We ran PBE on L12 AgPt3 (Pm-3m) and found that its conventional cell volume (4 atoms) is 63.84 Å³.
We ran PBE on MnVF6 (R-3) and found that its unit cell volume (hexagonal axes) is 346.1 Å³, its number of formula units Z is 3 and its volume per atom is 14.42 Å³.
When Be2CdSe3 (Cc) is calculated with PBEsol, the cell volume V is 481.4 Å³ and the number of atoms in the cell is 24.
When rock-salt LuS is calculated with PET-MAD-S 1.6 (machine-learned potential), the unit-cell volume is 155.1 Å³ and the number of formula units Z is 4.
When BaSnO2 (R3m) is calculated with SevenNet-0 (machine-learned potential), the cell volume V (hexagonal axes) is 262.7 Å³, the number of formula units Z is 3 and the volume per atom is 21.89 Å³.
We ran PBEsol on rock-salt CdO and found that its cell volume V is 104.3 Å³, its number of atoms in the cell is 8 and its volume per atom is 13.04 Å³.
When C9H8BrNS (P-1) is calculated with PET-OMat-S+D3(BJ) (machine-learned potential) (remark: doubtful: the cell's symmetry or starting geometry may have kept it from a lower structure), the volume of the conventional unit cell is 457.0 Å³ and the number of formula units Z is 2.
When NbGa2 (P6/mmm) is calculated with PBE, the unit cell volume is 49.47 Å³ and the number of atoms in the cell is 3.
We ran HSE06 on TaVMoRh (F-43m) and found that its volume of the unit cell is 238.5 Å³, its number of atoms in the cell is 16 and its volume per atom is 14.91 Å³.
We ran PET-OMAD-S (machine-learned potential) on Ga6Se7 (P21/m) (remark: doubtful: it relaxed to a cell whose proportions differ from the given one's by over 8%) and found that its volume of the unit cell (26 atoms) is 571.5 Å³.
When MgCdHg2Te4 (P-42m) is calculated with PET-OMAD-S+D3(BJ) (machine-learned potential), the unit cell volume is 263.5 Å³ and the number of atoms in the cell is 8.
We ran r2SCAN+U on CsNpVBr6 (P312) and found that its unit cell volume (Z = 1) is 367.8 Å³.
When NbS2 (P-3m1) is calculated with LDA, the cell volume V (3 atoms) is 52.92 Å³ and the volume per atom is 17.64 Å³.
We ran PBE on Ba2YTi3O8 (P4/mmm) and found that its unit cell volume is 184.1 Å³, its number of atoms in the cell is 14 and its volume per atom is 13.15 Å³.
We ran rMS-RPBEl on W5Mo (P4/mmm) and found that its volume of the conventional unit cell is 94.65 Å³ and its number of formula units Z is 1.
We ran r2SCAN on Ba2Ag5Al5 (Pmmm) and found that its unit-cell volume (12 atoms) is 260.5 Å³ and its volume per atom is 21.71 Å³.